DFT results

crystal  space group  theory  formation energy [eV/atom]
LaAu4Al3  P4/mmm  DFT (PBEsol)  -0.6
O'3-NaNiO2  C2/m  MS2  -1.4